We ran r²SCAN on orthorhombic Sc2ZrFe4Ge4 (space group Immm) and found that its ħω_p is 1.46 eV, its root-mean-square Fermi velocity is 1.63 ×10⁵ m/s, its product of resistivity and mean free path is 40.1 ×10⁻¹⁶ Ω m², its ωp,min is 1.13 eV, its maximum Drude plasma frequency is 1.72 eV and its product of bulk resistivity and mean free path (ρ0λ) along the optimal axis is 30.8 ×10⁻¹⁶ Ω m².